Task: estimate the r²SCAN result for SrMg₂PtZn [No. 107].
Answer: mean Bader charge (Sr) 1.38 e, mean Bader charge (Mg) 1.37 e, mean Bader charge (Pt) -2.69 e and mean Bader charge (Zn) -1.43 e

Q: What does r²SCAN give for Sm₂Mo₄O₁₅ [No. 2]?
A: The mean Bader charge (Sm) is 2.34 e, the mean Bader charge (Mo) is 2.79 e and the mean Bader charge (O) is -1.05 e.

Q: What does r²SCAN give for Sc8P3S4 [C2/m]?
A: The mean Bader charge (Sc) is 1.54 e, the mean Bader charge (P) is -1.97 e and the mean Bader charge (S) is -1.60 e.

Q: What does r2SCAN+rVV10 give for C₉H₁₄O₄S [No. 2]?
A: The mean Bader charge (C) is 0.11 e, the mean Bader charge (H) is 0.07 e, the mean Bader charge (O) is -1.30 e and the mean Bader charge (S) is 3.26 e.

Q: What does r²SCAN give for RhIr3 [Pm-3m]?
A: The mean Bader charge (Rh) is 0.16 e and the mean Bader charge (Ir) is -0.05 e.

Q: What does r²SCAN give for Ba₈Pt₃Ag₂ [No. 12]?
A: The mean Bader charge (Ba) is 1.01 e, the mean Bader charge (Pt) is -1.77 e and the mean Bader charge (Ag) is -1.36 e.

Q: What does r²SCAN give for Er₃FeSi₃ [No. 12]?
A: The mean Bader charge (Er) is 1.45 e, the mean Bader charge (Fe) is -0.35 e and the mean Bader charge (Si) is -1.33 e.

Task: estimate the r²SCAN result for ScNbMo₁₄ [No. 65].
Answer: mean Bader charge (Sc) 1.34 e, mean Bader charge (Nb) 0.56 e and mean Bader charge (Mo) -0.14 e